| crystal | space group | functional | remark | magnetic moment [μB/formula unit] |
|---|---|---|---|---|
| VPt2Se5Te | P3m1 | HISS | another spin order may be lower | 1.77 |